We ran DFT-HSE06 on Sn3SeS2 in Immm and found that its theoretical energy band gap is 0.00 eV. When KTa0.75Nb0.25O3/SrSnO3 on SrHfO3(001) is calculated with a dielectric-dependent hybrid with spin–orbit coupling, the valence band step from SrSnO₃ to KTa₀.₇₅Nb₀.₂₅O₃ is 0.636 eV, the theoretical band gap of KTa₀.₇₅Nb₀.₂₅O₃ is 3.248 eV and the theoretical band gap of SrSnO₃ is 4.114 eV. When trigonal AsClSe in P3m1, no. 156 is calculated with r2SCAN+rVV10, the energy above the convex hull is 30 meV/atom, the cohesive energy E_c is 2.81 eV/atom and the volumetric mass density is 4.38 g cm⁻³. When Cu3SiS4 in I-42m is calculated with DFT-r2SCAN, the stiffness coefficient c11 is 115 GPa, the stiffness coefficient c12 is 77.3 GPa, the stiffness coefficient c13 is 76.4 GPa, the stiffness coefficient c33 is 123 GPa, the stiffness coefficient c44 is 48.0 GPa and the stiffness coefficient c66 is 48.8 GPa. When monoclinic HfOS₂Zn in Cc, no. 9 is calculated with DFT-PBEsol, the transverse elastic wave velocity in the polycrystal is 2.712 km/s and the Debye characteristic temperature from elastic data is 351.1 K. We ran DFT-r2SCAN on cubic VTc₂Si (vanadium technetium silicide) in Fm-3m, no. 225 and found that its ρ_ph(300 K) along the most conductive axis is 11.77 uOhm cm. When orthorhombic Ti-Ta-Nb compound TiTa₃Nb₂ in Cmmm, no. 65 is calculated with DFT-r2SCAN, the d_NN(Ta–Nb) is 2.85 Å and the d_NN(Ti–Ta) is 2.85 Å. We ran r2SCAN+rVV10 on Ru(0001) [P6₃/mmc]/RuSi(110) [P2₁3] (remark: this method failed a lab check: work of separation) and found that its work of separation W_sep is 4.41 J m-2. We ran DFT-r2SCAN on a tin substitutional on germanium in tetragonal MgYGe (magnesium yttrium germanide) in I4/mmm, no. 139 (substituted fraction x = 1/10) and found that its cell length a is 4.205 Å, its unit cell dimension c is 15.33 Å, its average distance from the dopant site to its 9 nearest neighbors is 3.047 Å and its ΔV/V (per-atom volumes) is 1.536 %. When monoclinic BeHgS₂Se₂Zn₂ in P2, no. 3 is calculated with r2SCAN+D3(BJ) (remark: doubtful: it includes the strain energy of another functional's geometry), the mixing enthalpy with respect to Cmm2 HgZn₃S₂Se₂ and Cmm2 HgBe₃S₂Se₂ is -1.032 meV/atom. We ran DFT-r2SCAN on tetragonal Fe-Ni-Cu compound FeNi₂Cu in P4/mmm, no. 123 and found that its formation energy per atom is -0.02 eV/atom. We ran DFT-r2SCAN on trigonal Rh-Co-Ni compound RhCo₅Ni₄ in P3m1, no. 156 and found that its magnetic moment per atom is 1.28 μB/atom. When monoclinic La-Au-Zn compound La₃Au₄Zn₂ in C2/m, no. 12 is calculated with DFT-r2SCAN, the ρ × λ (worst axis) is 21.5 ×10⁻¹⁶ Ω m². When trigonal Pd-Au-In compound PdAuIn₂ in P-3m1, no. 164 is calculated with DFT-r2SCAN, the interband contribution to ε_2 at 3 eV is 9.2 and the interband contribution to ε_2 at 5 eV is 4.4. We ran DFT-r2SCAN on triclinic Nb-Pd-Pt compound NbPd₄Pt₂ in P1, no. 1 and found that its N_4d(E_F) of Nb in states/(eV·Nb atom) is 0.82, its N_4d(E_F) of Pd in states/(eV·Pd atom) is 0.39 and its N_5d(E_F) of Pt in states/(eV·Pt atom) is 0.56. We ran DFT-r2SCAN on monoclinic Ge₄K₄Nb₃O₂₀Ta in P2₁, no. 4 and found that its theoretical lowest direct bandgap is 4.07 eV. We ran r2SCAN with spin–orbit coupling on monoclinic MnV₂Te₄ (manganese vanadium telluride) in C2/m, no. 12 and found that its MCA constant is 1.13 MJ/m³, its μ₀H_a is 4.8 T, its κ (magnetic hardness) is 2.01, its theoretical limit of the magnetic energy product (BH)_max is 70 kJ/m³ and its total spin magnetisation (μ₀M_spin) is 0.59 T. We ran DFT-r2SCAN on hexagonal Ho-Ir-In compound HoIrIn in P-62m, no. 189 and found that its shear modulus is 37.6 GPa, its Young's modulus E is 102 GPa, its ν is 0.36, its volumetric mass density is 12.5 g cm⁻³, its incompressibility K is 122 GPa and its universal anisotropy index A^U is 0.31. When trigonal BaLaZn₂Si₂ (barium lanthanum zinc silicide) in P-3m1, no. 164 is calculated with HSE03, the average DOS within approximately ±0.2 eV of the Fermi level is 0.508 states/eV per atom. When orthorhombic ErFSe in Pnma, no. 62 is calculated with DFT-r2SCAN (remark: 4f levels left out), the energy above the convex hull is 21 meV/atom and the volumetric mass density is 7.14 g cm⁻³. When a zirconium substitutional on yttrium in tetragonal BiO₈P₂Y in I-4m2, no. 119 is calculated with DFT-HSE06, the (0/+) defect level above the top of the valence band is 4.38 eV and the (0/+) defect level below the bottom of the conduction band is 1.86 eV. We ran r2SCAN+rVV10 with HSE06 band edges on a vanadium substitutional on gallium in orthorhombic BaGa₂Se₄ (barium gallium selenide) in Cccm, no. 66 and found that its ZPL position for electron capture by a center of charge +1 is 1.98 eV, its lattice reorganization energy λ (e⁻ capture, initial q = +1) is 0.37 eV, its mean energy of the phonons coupled to electron capture by a center of charge +1 is 23 meV, its lower bound on the Huang–Rhys factor S for electron capture in charge state +1 is 15.6, its classical electron capture barrier ΔE_b (initial charge +1) is 1.79 eV and its luminescence peak if a centre of charge +1 captures an electron radiatively is 1.62 eV. We ran r2SCAN+rVV10 on orthorhombic BeGeRb₂Se₄ in Fddd, no. 70 and found that its electron effective mass m_e* along the a direction is 0.82 m0, its m_e*[010] is 3.7 m0 and its electron effective mass along the c axis is 4.5 m0. We ran DFT-r2SCAN on monoclinic Hf₃Ni₄As₄ (hafnium nickel arsenide) in Pm, no. 6 (remark: metallic, and in good metals electrons carry most of the heat) and found that its B/G ratio is 2.13, its speed of sound (longitudinal) is 4.88 km/s, its transverse sound velocity is 2.62 km/s, its Debye-averaged speed of sound is 2.93 km/s, its θ_D is 348 K and its κ_min is 0.90 W/mK.